Calculated properties

| formula | space group | case | theory | remark | result |
|---|---|---|---|---|---|
| melt-quenched amorphous S0.32Se0.26Sb0.22As0.2 | - | - | r²SCAN+rVV10 | a learned potential made the glass | electronic dielectric constant 9.01; static dielectric constant κ 23.0 |
| Hf2IrGa3 | Cm | - | r2SCAN | - | bulk modulus 150 GPa |
| C2H8N2 | P2_1/c | under 4 GPa | r²SCAN+D4 | doubtful | hole effective mass mh* harmonically averaged over directions 1.023 m_0 |
| Mg3IrCu2 | P-3m1 | - | r2SCAN | - | electron occupation of the 5d subshell per iridium atom 8.8; occupied Ir 5d band center relative to the Fermi level -2.25 eV; electron occupation of the 3d subshell per copper atom 9.8; occupied Cu 3d band center relative to the Fermi level -3.12 eV |
| MgSr | Pm-3m | - | MACE-MPA-0 (machine-learned potential) | - | bulk modulus 20 GPa |
| Pd3Cu12Au | P4/mmm | - | r2SCAN | - | ⟨ε2^inter⟩ (800–2500 nm) 29 |
| Zr6Pt7Al16 | Fm-3m | - | r2SCAN | - | Drude plasma frequency 2.70 eV; rms electron group velocity at EF 3.60 ×10⁵ m/s; resistivity–mean free path product (ρλ) 29.4 ×10⁻¹⁶ Ω m² |
| ZrTi5Rh6 | Cmmm | - | r²SCAN + SOC | - | Zr orbital magnetic moment (spin quantization axis along b) -0.004 μB |
| Ca2UH8 | Immm | - | r²SCAN shifted to the HSE06 gap | - | long-wavelength limit of the optical refractive index n∞ 2.24; high-frequency dielectric constant 5.02; n at 589 nm 2.37; static electronic birefringence 0.150; Δn at 589 nm 0.240; photon energy at which the direct absorption coefficient reaches 1 μm⁻¹ 2.37 eV |
| Ni2SnSb | P-6m2 | +1.5% (11-20) biaxial strain | PET-OMat-S (machine-learned potential) | - | total energy per atom referenced to zero strain 3.324 meV per atom; ⟨σ∥⟩ (tension positive) 1.988 GPa |
| C14H10ClN3Pt | C2/c | - | r²SCAN+rVV10 | - | electric field gradient Vzz at Cl 15.5 ×10²¹ V/m²; η of the EFG at Cl 0.08; Cl NQCC (absolute value) 30.6 MHz; highest Cl NQR frequency 15.3 MHz |
| Zn2GeSiP4 | I-4 | - | r2SCAN | - | ordinary refractive index 3.156; refractive index for light polarized along the c axis 3.188 |
| MoSeTe/WTe2 bilayer | - | - | r²SCAN+rVV10 | - | adhesion energy 17.26 meV/Å²; vertical distance between the layers 3.922 Å; interface dipole -0.016 eV |
| BaAg2SnSeS3 | P1 | V_Ag defect, 1a site at x = 0, y = 0, z = 0, growth conditions giving the lowest defect formation energy | r²SCAN+rVV10 with HSE06 band edges | - | midgap formation energy -0.31 eV |
| Ti2Sn | P6_3/mmc | - | SevenNet-0 (machine-learned potential) | - | formation energy -0.4 eV per atom |
| CdAl4As4Se | R3m | S_As defect (site 1 of 4), 1-in-16 replacement | LDA | doubtful: it includes the strain energy of another functional's geometry | energy of substitution 0.0 eV |
| P-4m2 AlGaAs2(100) [zincblende (110)] on Pm-3m SrTiO3(110) | - | - | r²SCAN+rVV10 | - | interfacial work of separation 1.71 J m⁻²; shortest interfacial contact distance 1.81 Å; interface dipole 1.31 eV |
| BaMg3TiN4 | Cm | at 300 K | r2SCAN | - | heat-carrier mean free path (median) 28 nm; median group velocity of heat-carrying phonons 3.1 km/s; median relaxation time of heat-carrying phonons 11 ps |
| TiV5Ir2 | P-4m2 | - | r2SCAN | - | free-carrier plasma energy without interband screening 3.85 eV; smallest principal Drude plasma energy ħω_p 3.72 eV; lowest plasmon energy 10.87 eV; localised surface plasmon Q factor (−ε1/ε2) for 633 nm light 0.21; solar absorptance αs (opaque) 34 %; luminous transmittance of a 10 nm thick film 12 % |
| Sc3Ti2TaN6 | C2/m | - | r2SCAN | - | total DOS at the Fermi energy calculated with SOC 0.33 per eV per atom; cohesive energy with SOC 6.76 eV per atom |
| TaNbNi2B2 | Amm2 | - | r2SCAN | - | C11 460 GPa; C12 208 GPa; C13 134 GPa; C22 405 GPa; C23 166 GPa; C33 493 GPa |
| lithium gallosilicate bromide sodalite (Li4Ga3Si3O12Br) | - | - | r2SCAN | - | highest lattice vibrational frequency 1022 cm-1; phonon band center 445 cm-1; equivalent Debye temperature for the first phonon frequency moment 853 K; widest gap in the phonon density of states 212 cm-1; vibrational zero-point energy 82.7 meV per atom; constant-volume specific heat (Cv, 298 K) 0.662 J g⁻¹ K⁻¹ |
| SrPdGa3 | Cmcm | - | r2SCAN | - | L* (CIELAB colour) 82; CIELAB red-green coordinate a* -1; b* value 11; CIELAB chroma 11 |
| MgCrF6 | R-3 | - | HSE06 | - | calculated electronic band gap 3.1 eV |